| Formula | Space group | Theory | Result |
|---|---|---|---|
| SnSTe | #156 | SCAN+rVV10 | unit cell volume (3 atoms) 82.91 Å³ |
| CuAuSc | #63 | PET-OMat-S (machine-learned potential) | unit cell volume 210.8 Å³; number of formula units Z 4; volume per atom 17.56 Å³ |
| Pd4V3Ta | #42 | DFT (PBEsol) | unit cell volume 462.2 Å³; number of atoms in the cell 32 |
| aluminum oxide | #160 | vdW-DF | unit cell volume (hexagonal axes) 142.8 Å³; number of atoms in the cell 15 |
| TaTi2Ru3 | P4/mmm | OFR2 | unit cell volume (Z = 1) 88.00 Å³ |
| Al4Au3PdLa2 | #115 | r2SCAN meta-GGA | unit cell volume 205.1 Å³; number of formula units Z 1 |
| AgVTeO5 | P21/c | r2SCAN+rVV10 | unit cell volume (Z = 4) 430.7 Å³ |
| B2NP | #160 | r2SCAN meta-GGA | unit cell volume (hexagonal axes) 105.7 Å³; number of atoms in the cell 12 |
| inverse spinel magnesium gallate | #74 | HSE06 hybrid DFT | unit cell volume (28 atoms) 282.5 Å³ |
| rock-salt copper(I) bromide | - | r2SCAN meta-GGA | unit cell volume 154.3 Å³; number of atoms in the cell 8 |
| Ta3Y2TlO12 | #13 | r2SCAN meta-GGA | unit cell volume (36 atoms) 453.2 Å³ |
| RbCsSe | P4/nmm | r2SCAN meta-GGA | unit cell volume 261.5 Å³; number of atoms in the cell 6 |
| Ge2TeO6 | #162 | HSE06 hybrid DFT | unit cell volume 97.74 Å³; number of formula units Z 1; volume per atom 10.86 Å³ |
| AuFe2Sc3 | #123 | HSE06 hybrid DFT | unit cell volume (Z = 1) 98.52 Å³; volume per atom 16.42 Å³ |
| NiCo3Si8 | #65 | GFN1-xTB (tight binding) | unit cell volume 333.3 Å³; number of atoms in the cell 24 |
| IrNbW2 | #131 | r2SCAN+SOC | unit cell volume 127.8 Å³; number of formula units Z 2 |
| FeMn2F9 | #15 | PBE+U | unit cell volume (48 atoms) 760.3 Å³; volume per atom 15.84 Å³ |
| Tl2HfTe3O12 | R-3m | r2SCAN meta-GGA | unit cell volume (hexagonal axes) 814.9 Å³; number of atoms in the cell 54 |
| RuLaSi | #129 | r2SCAN meta-GGA | unit cell volume (6 atoms) 129.9 Å³; volume per atom 21.64 Å³ |
| TiGe | Cmcm | HSEsol | unit cell volume (Z = 4) 123.0 Å³ |
| Mo2S3Se | #156 | PBE+D3(BJ) | unit cell volume 107.0 Å³; number of atoms in the cell 6 |
| C2H6N10S2 | #2 | r2SCAN+D3(BJ)-ATM | unit cell volume 210.2 Å³; number of atoms in the cell 20 |
| ScRu2Al2 | I4/mmm | r2SCAN meta-GGA | unit cell volume 149.0 Å³; number of atoms in the cell 10 |
| ZnPd2Am2 | #71 | r2SCAN meta-GGA | unit cell volume (Z = 2) 218.9 Å³ |